{"formula": "Ir3Mn", "sg": "I4/mmm", "xc": "r2SCAN meta-GGA", "mean interband ε2 from 800 to 2500 nm": 81}
{"formula": "SnPd9Zr2", "sg": "P4/mmm", "xc": "r2SCAN meta-GGA", "mean interband ε2 from 800 to 2500 nm": 31}
{"formula": "NbSc2C2", "sg": "C2/c", "xc": "r2SCAN meta-GGA", "mean interband ε2 from 800 to 2500 nm": 24}
{"formula": "RhCoFe", "sg": "I4mm", "xc": "r2SCAN meta-GGA", "mean interband ε2 from 800 to 2500 nm": 33}
{"formula": "Zr2ScSb", "sg": "Cmcm", "xc": "r2SCAN meta-GGA", "mean interband ε2 from 800 to 2500 nm": 32}
{"formula": "BaIn3Ga", "sg": "Cmcm", "xc": "r2SCAN meta-GGA", "mean interband ε2 from 800 to 2500 nm": 30}
{"formula": "InIrSc2", "sg": "P4/mmm", "xc": "r2SCAN meta-GGA", "mean interband ε2 from 800 to 2500 nm": 24}
{"formula": "Al9Ag2Y3", "sg": "Immm", "xc": "r2SCAN meta-GGA", "mean interband ε2 from 800 to 2500 nm": 41}